Crystal, Symmetry, Case, Functional, Result
Ru₃Zr₃Ge₂B, "P-62m, hexagonal", 99Ru Mössbauer resonance, r²SCAN, isomer shift (IS) at the Ru site relative to Ru metal -0.26 mm/s; Ru Mössbauer quadrupole coupling constant e²qQ 0.41 mm/s; ruthenium electric field gradient (Vzz) 5.24 ×10²¹ V/m²; asymmetry parameter η of the Ru EFG tensor 0.67
Ru₂TmGe₂, "I4/mmm, tetragonal", 99Ru Mössbauer resonance, r²SCAN, isomer shift (IS) at the Ru site relative to Ru metal -0.45 mm/s; Ru Mössbauer quadrupole coupling constant e²qQ 0.35 mm/s; ruthenium electric field gradient (Vzz) 4.51 ×10²¹ V/m²; asymmetry parameter η of the Ru EFG tensor 0.00
RuScCaO₆, "P-31c, trigonal", 99Ru Mössbauer resonance, r²SCAN, isomer shift (IS) at the Ru site relative to Ru metal 0.54 mm/s; Ru Mössbauer quadrupole coupling constant e²qQ 0.23 mm/s; ruthenium electric field gradient (Vzz) 3.01 ×10²¹ V/m²; asymmetry parameter η of the Ru EFG tensor 0.00
Al₂RuNi, "P4/mmm, tetragonal", 99Ru Mössbauer resonance, r²SCAN, isomer shift (IS) at the Ru site relative to Ru metal -0.41 mm/s; Ru Mössbauer quadrupole coupling constant e²qQ -0.06 mm/s; ruthenium electric field gradient (Vzz) -0.74 ×10²¹ V/m²; asymmetry parameter η of the Ru EFG tensor 0.00
Ir₂RuCoO₈, "Cmmm, orthorhombic", 99Ru Mössbauer resonance, r²SCAN, isomer shift (IS) at the Ru site relative to Ru metal -0.17 mm/s; Ru Mössbauer quadrupole coupling constant e²qQ 0.89 mm/s; ruthenium electric field gradient (Vzz) 11.5 ×10²¹ V/m²; asymmetry parameter η of the Ru EFG tensor 0.44
In₂RuLa, "Cmcm, orthorhombic", 99Ru Mössbauer resonance, r²SCAN, isomer shift (IS) at the Ru site relative to Ru metal -0.51 mm/s; Ru Mössbauer quadrupole coupling constant e²qQ 1.17 mm/s; ruthenium electric field gradient (Vzz) 15.1 ×10²¹ V/m²; asymmetry parameter η of the Ru EFG tensor 0.19
GaRuCoY₂, "Imm2, orthorhombic", 99Ru Mössbauer resonance, r²SCAN, isomer shift (IS) at the Ru site relative to Ru metal 0.04 mm/s; Ru Mössbauer quadrupole coupling constant e²qQ 0.64 mm/s; ruthenium electric field gradient (Vzz) 8.28 ×10²¹ V/m²; asymmetry parameter η of the Ru EFG tensor 0.67
RuCoSrO₅, "C2/c, monoclinic", 99Ru Mössbauer resonance, r²SCAN, isomer shift (IS) at the Ru site relative to Ru metal 0.06 mm/s; Ru Mössbauer quadrupole coupling constant e²qQ -0.25 mm/s; ruthenium electric field gradient (Vzz) -3.19 ×10²¹ V/m²; asymmetry parameter η of the Ru EFG tensor 0.28
Sr2RuGa6, P-3m1, 99Ru Mössbauer spectrum, r²SCAN, isomer shift (IS) at the Ru site relative to Ru metal -0.40 mm/s; Ru Mössbauer quadrupole coupling constant e²qQ -0.05 mm/s; ruthenium electric field gradient (Vzz) -0.62 ×10²¹ V/m²; asymmetry parameter η of the Ru EFG tensor 0.00
CuRuHf₄, "P4/mmm, tetragonal", 99Ru Mössbauer resonance, r²SCAN, isomer shift (IS) at the Ru site relative to Ru metal -0.05 mm/s; Ru Mössbauer quadrupole coupling constant e²qQ 0.09 mm/s; ruthenium electric field gradient (Vzz) 1.12 ×10²¹ V/m²; asymmetry parameter η of the Ru EFG tensor 0.00
RuSc₃C₄, "C2/m, monoclinic", 99Ru Mössbauer resonance, r²SCAN, isomer shift (IS) at the Ru site relative to Ru metal -0.23 mm/s; Ru Mössbauer quadrupole coupling constant e²qQ 1.08 mm/s; ruthenium electric field gradient (Vzz) 13.9 ×10²¹ V/m²; asymmetry parameter η of the Ru EFG tensor 0.11
Sc3Ru2Ag, P4/mmm, 99Ru Mössbauer spectrum, r²SCAN, isomer shift (IS) at the Ru site relative to Ru metal -0.08 mm/s; Ru Mössbauer quadrupole coupling constant e²qQ 0.31 mm/s; ruthenium electric field gradient (Vzz) 4.00 ×10²¹ V/m²; asymmetry parameter η of the Ru EFG tensor 0.00
Ru₃Mg₃Ge₂Si, "P-62m, hexagonal", 99Ru Mössbauer resonance, r²SCAN, isomer shift (IS) at the Ru site relative to Ru metal -0.49 mm/s; Ru Mössbauer quadrupole coupling constant e²qQ 0.40 mm/s; ruthenium electric field gradient (Vzz) 5.19 ×10²¹ V/m²; asymmetry parameter η of the Ru EFG tensor 0.07
C₂₀H₈F₁₂N₂O₈Ru₂, "P-1, triclinic", 99Ru Mössbauer resonance, r²SCAN+rVV10, isomer shift (IS) at the Ru site relative to Ru metal -0.56 mm/s; Ru Mössbauer quadrupole coupling constant e²qQ 0.55 mm/s; ruthenium electric field gradient (Vzz) 7.04 ×10²¹ V/m²; asymmetry parameter η of the Ru EFG tensor 0.20
Sc6RuSn2, P-62m, 99Ru Mössbauer spectrum, r²SCAN, isomer shift (IS) at the Ru site relative to Ru metal 0.29 mm/s; Ru Mössbauer quadrupole coupling constant e²qQ 0.64 mm/s; ruthenium electric field gradient (Vzz) 8.24 ×10²¹ V/m²; asymmetry parameter η of the Ru EFG tensor 0.00
RuCoSe₄, "P2₁/c, monoclinic", 99Ru Mössbauer resonance, r²SCAN, isomer shift (IS) at the Ru site relative to Ru metal -0.54 mm/s; Ru Mössbauer quadrupole coupling constant e²qQ -0.32 mm/s; ruthenium electric field gradient (Vzz) -4.07 ×10²¹ V/m²; asymmetry parameter η of the Ru EFG tensor 0.57
RuB, "Immm, orthorhombic", 99Ru Mössbauer resonance, r²SCAN, isomer shift (IS) at the Ru site relative to Ru metal -0.29 mm/s; Ru Mössbauer quadrupole coupling constant e²qQ 0.51 mm/s; ruthenium electric field gradient (Vzz) 6.59 ×10²¹ V/m²; asymmetry parameter η of the Ru EFG tensor 0.37
Ir₂RuTi₃, "P4/mmm, tetragonal", 99Ru Mössbauer resonance, r²SCAN, isomer shift (IS) at the Ru site relative to Ru metal 0.11 mm/s; Ru Mössbauer quadrupole coupling constant e²qQ 0.65 mm/s; ruthenium electric field gradient (Vzz) 8.34 ×10²¹ V/m²; asymmetry parameter η of the Ru EFG tensor 0.00
Rh₄RuV₃, "Amm2, orthorhombic", 99Ru Mössbauer resonance, r²SCAN, isomer shift (IS) at the Ru site relative to Ru metal 0.02 mm/s; Ru Mössbauer quadrupole coupling constant e²qQ -0.19 mm/s; ruthenium electric field gradient (Vzz) -2.48 ×10²¹ V/m²; asymmetry parameter η of the Ru EFG tensor 0.45
Cu2RuCl6, R-3, 99Ru Mössbauer spectrum, r²SCAN+rVV10, isomer shift (IS) at the Ru site relative to Ru metal -0.56 mm/s; Ru Mössbauer quadrupole coupling constant e²qQ 0.38 mm/s; ruthenium electric field gradient (Vzz) 4.90 ×10²¹ V/m²; asymmetry parameter η of the Ru EFG tensor 0.00
RuBiBa₂O₆, "P6₃/mmc, hexagonal", 99Ru Mössbauer resonance, r²SCAN, isomer shift (IS) at the Ru site relative to Ru metal 0.06 mm/s; Ru Mössbauer quadrupole coupling constant e²qQ 0.07 mm/s; ruthenium electric field gradient (Vzz) 0.90 ×10²¹ V/m²; asymmetry parameter η of the Ru EFG tensor 0.10
AuRuY₂, "Fm-3m, cubic", 99Ru Mössbauer resonance, r²SCAN, isomer shift (IS) at the Ru site relative to Ru metal -0.01 mm/s; Ru Mössbauer quadrupole coupling constant e²qQ 0.00 mm/s